Simulation summary

Task: estimate the EAM (force field) result for WMo₅ (space group P2/m).
Answer: conventional cell volume 94.26 Å³, number of atoms in the cell 6 and volume per atom 15.71 Å³

Q: What does PBEsol give for MoCoPt₂ (space group P4/mmm)?
A: The unit cell volume (Z = 1) is 55.29 Å³.

Task: estimate the r²SCAN+rVV10 result for copper(I) azide (CuN₃) (space group I4₁/amd).
Answer: volume of the conventional unit cell 364.2 Å³ and number of formula units Z 8

Q: What does r2SCAN give for Sc2TaRu5B2 (space group P4/mbm)?
A: The cell volume V is 271.4 Å³ and the number of formula units Z is 2.

Task: estimate the r2SCAN result for Ag₈Al (space group P-31m).
Answer: volume of the conventional unit cell 153.3 Å³ and number of formula units Z 1

Task: estimate the r2SCAN result for Mn2Ni (space group I41/amd).
Answer: unit cell volume (Z = 8) 302.9 Å³

Q: What does rev-vdW-DF2 give for HfSiC₂ (space group Pmm2)?
A: The unit cell volume (4 atoms) is 49.72 Å³ and the volume per atom is 12.43 Å³.

Task: estimate the SCAN result for AuS (space group F-43m).
Answer: unit cell volume 171.5 Å³ and number of atoms in the cell 8

Task: estimate the r2SCAN result for HfMnZn2 (space group P-6m2).
Answer: volume of the unit cell 381.1 Å³ and number of formula units Z 6

Task: estimate the r²SCAN+rVV10 result for In4ON3 (space group I-42m).
Answer: unit cell volume 253.4 Å³, number of formula units Z 2 and volume per atom 15.84 Å³

Task: estimate the r2SCAN result for Mg5ZnGeO8 (space group Immm).
Answer: volume of the unit cell 297.9 Å³ and number of formula units Z 2

Q: What does PBEsol give for Cu₂SeTe (space group P-6m2)?
A: The cell volume is 72.34 Å³ and the number of formula units Z is 1.

Q: What does r2SCAN give for Ag₁₆Cu₈PdP₇Se₃₂ (space group P1)?
A: The volume of the conventional unit cell is 1468 Å³ and the number of formula units Z is 1.

Q: What does r2SCAN give for Ir₃Ga₂Al (space group P4/mmm)?
A: The volume of the unit cell (6 atoms) is 82.24 Å³.

Q: What does HSE06 give for CaMgO2 (space group P3121)?
A: The volume of the conventional unit cell (Z = 3) is 166.4 Å³ and the volume per atom is 13.87 Å³.

Task: estimate the r2SCAN result for La₄CuSb₄ (space group I-42m).
Answer: volume of the conventional unit cell (Z = 2) 573.8 Å³

Q: What does PET-OMat-S (machine-learned potential) give for Cd₇ZnS₄Te₄ (space group R3m)?
A: The unit cell volume (hexagonal axes) is 1451 Å³ and the number of formula units Z is 3.

Task: estimate the PBEsol result for Ni3Ga2In (space group P4/mmm).
Answer: unit cell volume (Z = 1) 77.41 Å³

Q: What does PBEsol give for rhombohedral perovskite LaCuO₃?
A: The volume of the unit cell (hexagonal axes) is 339.0 Å³ and the number of formula units Z is 6.

Task: estimate the BEEF-vdW result for cubic praseodymium dihydride.
Answer: unit cell volume (Z = 4) 173.3 Å³

Task: estimate the r²SCAN+rVV10 result for Sr₃Ga₄O₉ (space group P-1).
Answer: volume of the conventional unit cell 478.1 Å³ and number of atoms in the cell 32

Task: estimate the rev-vdW-DF2 result for K3H2(OH) (space group Cm).
Answer: volume of the unit cell (14 atoms) 262.5 Å³

Task: estimate the r²SCAN+rVV10 result for FrAgS (space group Cmcm).
Answer: cell volume (12 atoms) 406.1 Å³

Task: estimate the r2SCAN result for Mn₆RhGa (space group P4/mmm).
Answer: conventional cell volume 114.7 Å³ and number of atoms in the cell 8